| Crystal | Space group | Functional | Result |
|---|---|---|---|
| La2Nb2As2O3 | I4/mmm | DFT (r2SCAN) | unit cell volume (Z = 2) 328.7 Å³; volume per atom 18.26 Å³ |
| YFeF6 | Fm-3m | hybrid DFT (HSE06) | unit cell volume 553.6 Å³; number of formula units Z 4 |
| zinc-blende AlN | - | PET-OMat-S (machine-learned potential) | unit cell volume (8 atoms) 85.31 Å³ |
| TiNi2Ga | P4/mmm | DFT (LDA) | unit cell volume (Z = 1) 48.80 Å³ |
| BaYTi2O6 | P4/mmm | DFT (PBEsol) | unit cell volume (10 atoms) 119.1 Å³ |
| theta-Al2O3 | C2/m | DFT (PBE) | unit cell volume (Z = 4) 193.2 Å³ |
| bcc Tl | - | DFT (LDA) | unit cell volume (2 atoms) 55.43 Å³; volume per atom 27.72 Å³ |
| zinc-blende GaAs | F-43m | DFT (r2SCAN) | unit cell volume (Z = 4) 183.2 Å³ |
| Ca4MgTe2S3 | Imm2 | SevenNet-l3i5+D3(BJ) (machine-learned potential) | unit cell volume 497.2 Å³; number of formula units Z 2 |
| Ta4NbGe3 | I4/mcm | DFT (r2SCAN) | unit cell volume (32 atoms) 527.4 Å³ |
| ordered IrBiTe0.5S0.5 | P21 | DFT (PBEsol) | unit cell volume (12 atoms) 255.5 Å³; volume per atom 21.29 Å³ |
| CaOF | C2/m | DFT (r2SCAN) | unit cell volume (Z = 4) 157.9 Å³ |